Compound	Symmetry	Case	Method	Remark	Result
MgRhCuAu	F-43m	-	DFT (r2SCAN)	-	electrons per atom (filled shells, Rh 4d) 8.8; band centre from the Fermi level (filled shells, Rh 4d) -1.80 eV; electrons per atom (filled shells, Cu 3d) 9.8; band centre from the Fermi level (filled shells, Cu 3d) -2.32 eV; electrons per atom (filled shells, Au 5d) 9.8; band centre from the Fermi level (filled shells, Au 5d) -5.10 eV
chalcopyrite BeSiN2	I-42d	Be vacancy	hybrid DFT (HSE06)	-	transition level above valence band (-1/-2) 2.28 eV; transition level below conduction band (-1/-2) 2.59 eV
Cr2Te3	P-31c	-	r²SCAN with spin-orbit coupling, self-consistent	-	self-consistent anisotropy constant K in r2SCAN 1.01 MJ/m³; self-consistent anisotropy energy per magnetic atom in r2SCAN 0.407 meV
Sr2CrF6	P42/mnm	-	r²SCAN+U	-	nearest neighbours (Cr–F) 2.01 Å; nearest neighbours (Sr–F) 2.36 Å
Fm-3m NaBr(100)/Pm-3m KMnF3(100)	-	-	r²SCAN+rVV10 with HSE06 band edges	-	valence offset (film less substrate) 0.113 eV; conduction offset (film less substrate) 0.374 eV
InIrSe3	C2/m	-	DFT (r2SCAN)	-	highest phonon frequency 253 cm-1; highest longitudinal phonon frequency at gamma 253 cm-1; mean phonon frequency 155 cm-1; Debye temperature of the mean phonon frequency 298 K; widest phonon gap 0 cm-1; zero point energy 28.8 meV/atom
ordered Mg0.75Hg0.25O	C2/m	-	DFT (PBEsol)	without LO-TO splitting	highest zone-center phonon 540 cm-1
AgCuPS4	I-4	at T = 300 K	DFT (r2SCAN)	metallic, and in good metals electrons carry most of the heat; the lattice part leaves out scattering by electrons, so may be too high	lattice thermal conductivity within one 100 nm grain (a) 1.0 W/(m K); lattice thermal conductivity within one 100 nm grain (b) 1.0 W/(m K); lattice thermal conductivity within one 100 nm grain (c) 0.75 W/(m K)
NaCa2PuBr8	P2/m	-	r²SCAN+rVV10 shifted to the HSE06 gap	-	refractive index at long wavelengths 1.73; electronic permittivity 2.98; refractive index at 589 nm 1.75; birefringence at long wavelengths 0.027; birefringence at 589 nm 0.029; Abbe number 43
BaMgCuGa	R3m	-	DFT (r2SCAN)	-	formation energy -0.21 eV/atom
CrTa4Se4	Pbam	-	r²SCAN+rVV10	-	states at the Fermi level 0.17 per eV per atom
K3BiTe3	P213	-	r²SCAN+rVV10	-	electrons per atom (filled shells, K 3p) 6.0; band centre from the valence band top (filled shells, K 3p) -13.38 eV; electrons per atom (filled shells, Bi 6s) 1.9; band centre from the valence band top (filled shells, Bi 6s) -10.41 eV; electrons per atom (filled shells, Bi 6p) 2.7; electrons per atom (filled shells, Te 5s) 1.8
Sr3Zr2O7	I4/mmm	-	hybrid DFT (HSE06)	-	computed band gap 4.78 eV
CdP2 (cadmium diphosphide)	I4122	at T = 300 K	DFT (r2SCAN)	-	lattice thermal conductivity within one 100 nm grain (a) 2.1 W/(m K); lattice thermal conductivity within one 100 nm grain (b) 2.1 W/(m K); lattice thermal conductivity within one 100 nm grain (c) 4.0 W/(m K)
BaHgAsH	P4/nmm	ε_biax = -1.5% in the (001) plane	DFT (PBEsol)	-	lowest optical phonon at the zone centre (negative if imaginary) 31.87 cm⁻¹
Ba2Al2O5	C2/m	-	SevenNet-l3i5 (machine-learned potential)	-	lowest optical phonon at the zone centre (negative if imaginary) 67.55 cm⁻¹
CoNi2	P-3m1	(01-11) surface	DFT (r2SCAN)	-	work function 4.96 eV
NaPdNp2S4	Cmcm	-	DFT (r2SCAN)	-	states at the Fermi level 0.32 per eV per atom
beta-mercuric chromate	-	-	r²SCAN with spin–orbit coupling	-	undoped Seebeck coefficient with scattering by density of states (900 K) -254 μV/K
Y2Se3	Fddd	As on Se's site, site 32h at 0.12 0.37 0.21	r²SCAN+rVV10 with HSE06 band edges	-	transition level above valence band (+3/+1) 0.20 eV; transition level below conduction band (+3/+1) 1.87 eV; transition level above valence band (0/-1) 0.89 eV; transition level below conduction band (0/-1) 1.18 eV
Li3PrSb2	P-3m1	electrons	hybrid DFT (HSE06)	-	Seebeck coefficient at 900 K (doping 1e+18 per cm³) -14 μV/K; Seebeck coefficient at 900 K (doping 1e+19 per cm³) -43 μV/K; Seebeck coefficient at 900 K (doping 1e+20 per cm³) -174 μV/K; Seebeck coefficient at 900 K (doping 1e+21 per cm³) -98 μV/K
CoSnF6	R-3	-	hybrid DFT (HSE06)	-	computed least direct gap 4.12 eV
TiS2 (titanium(IV) sulfide)	R-3m	-	r²SCAN with spin–orbit coupling	The undoped crystal's own electrons and holes change the coefficient by 10 μV/K or more up to 10¹⁹ per cm³ at 300 K, up to 10²⁰ at 600 K and up to 10²⁰ at 900 K, and the second set's often at heavier doping and lower temperature too. Those values hang on the gap, and on giving electrons and holes the same relaxation time. r2SCAN usually makes a gap too narrow. HSE06 gives these bands a gap of 0.61 eV	undoped conductivity over relaxation time (a, 300 K) 0.40 ×10¹⁸ per Ω m s; undoped conductivity over relaxation time (a, 600 K) 4.4 ×10¹⁸ per Ω m s; undoped conductivity over relaxation time (a, 900 K) 12 ×10¹⁸ per Ω m s; undoped conductivity over relaxation time (c, 300 K) 0.036 ×10¹⁸ per Ω m s; undoped conductivity over relaxation time (c, 600 K) 0.34 ×10¹⁸ per Ω m s; undoped conductivity over relaxation time (c, 900 K) 1.2 ×10¹⁸ per Ω m s
NbVMo14	Cmmm	-	DFT (r2SCAN)	-	mean Bader charge (Nb) 0.65 e; mean Bader charge (V) 0.74 e; mean Bader charge (Mo) -0.10 e